DFT results

r²SCAN+rVV10 run on SrBiO2Cl in Cmcm, #63 finished: volume of the unit cell (Z = 4) = 392.0 Å³
HISS+SOC run on Ni3CuInBi in P-6m2, #187 finished: volume of the unit cell (Z = 1) = 87.12 Å³
r2SCAN run on Na2Pd(SO4)2 in P-1, #2 finished: volume of the unit cell = 176.9 Å³, number of atoms in the cell = 13, volume per atom = 13.61 Å³
vdW-DF2 run on InGaO3 in P63/mmc, #194 finished: volume of the unit cell (10 atoms) = 128.9 Å³
r²SCAN+rVV10 run on alpha-tellurium(I) iodide finished: volume of the unit cell (Z = 8) = 624.2 Å³
r2SCAN run on Sr2AgCoN2 in Pmmm finished: volume of the unit cell (Z = 1) = 109.7 Å³
PBEsol run on GaAl2 in I4/mmm, #139 finished: volume of the unit cell = 98.79 Å³, number of atoms in the cell = 6
LDA run on RuW7 in Im-3m finished: volume of the unit cell (Z = 2) = 242.4 Å³, volume per atom = 15.15 Å³
rVV10 run on Mg2SeI2 in P-3m1, #164 finished: volume of the unit cell = 144.5 Å³, number of formula units Z = 1
PBE run on MnFeNi in Cm, #8 finished: volume of the unit cell = 66.04 Å³, number of atoms in the cell = 6
MS0 run on LuCuSi in P63mc finished: volume of the unit cell = 100.4 Å³, number of formula units Z = 2
BEEF-vdW run on Pd2In3Bi in Fmm2, #42 finished: volume of the unit cell = 545.3 Å³, number of formula units Z = 4
HSE06 run on Rh5Au4 in I4/mmm finished: volume of the unit cell (Z = 2) = 277.1 Å³
PBEsol run on Hf2NbTi2C5 in Imm2, #44 finished: volume of the unit cell = 222.3 Å³, number of formula units Z = 2, volume per atom = 11.11 Å³
PBE run on HfTaSi2 in Immm, #71 finished: volume of the unit cell (8 atoms) = 133.8 Å³, volume per atom = 16.72 Å³
r2SCAN run on Ce3YN4 in Cmmm finished: volume of the unit cell (Z = 2) = 255.2 Å³, volume per atom = 15.95 Å³
r²SCAN+U run on NbVO4 in Cmm2, #35 finished: volume of the unit cell (Z = 2) = 133.7 Å³
r2SCAN run on half-Heusler LiBeBi finished: volume of the unit cell = 237.8 Å³, number of atoms in the cell = 12
r2SCAN run on Sr2PdPtPb6 in Amm2, #38 finished: volume of the unit cell = 586.5 Å³, number of formula units Z = 2
MACE-MPA-0 (machine-learned potential) run on CoAuIn in P3m1, #156 finished: volume of the unit cell = 99.51 Å³, number of atoms in the cell = 6
PET-OMAD-S (machine-learned potential) run on YLuNi2Sb2 in P-4m2, #115 finished: volume of the unit cell (6 atoms) = 121.3 Å³
PBE+D3(BJ) run on NbMoS2Se2 in P3m1, #156 finished: volume of the unit cell = 115.1 Å³, number of formula units Z = 1, volume per atom = 19.18 Å³
r2SCAN run on CsCmO3 in Pm-3m, #221 finished: volume of the unit cell (5 atoms) = 84.50 Å³
optB88-vdW run on Au4Cu3 in I4/mmm, #139 finished: volume of the unit cell = 218.6 Å³, number of formula units Z = 2
r2SCAN run on Y2MnFeGe2C in Cm, #8 finished: volume of the unit cell = 236.5 Å³, number of atoms in the cell = 14
PBEsol run on ZrRuN in P4/nmm, #129 finished: volume of the unit cell (Z = 2) = 75.43 Å³, volume per atom = 12.57 Å³
PET-MAD-S 1.6 (machine-learned potential) run on SnSi5Ge5C in Pm finished: volume of the unit cell (12 atoms) = 243.7 Å³
SOGGA run on CsGaSe2 in C2/c, #15 finished: volume of the unit cell (16 atoms) = 523.7 Å³, volume per atom = 32.73 Å³
MS2 run on MgTiGa2 in P4/mmm finished: volume of the unit cell = 64.67 Å³, number of atoms in the cell = 4
PBEsol run on NbAu in Pnma, #62 finished: volume of the unit cell = 276.9 Å³, number of formula units Z = 8, volume per atom = 17.31 Å³
SevenNet-l3i5 (machine-learned potential) run on Mo3Cu2 in I4/mmm, #139 (remark: doubtful: it relaxed to a cell whose proportions differ from the given one's by over 8%) finished: volume of the unit cell = 146.4 Å³, number of atoms in the cell = 10
PBEsol run on PbSi2Ge2O9 in Ama2, #40 finished: volume of the unit cell = 720.0 Å³, number of formula units Z = 4, volume per atom = 12.86 Å³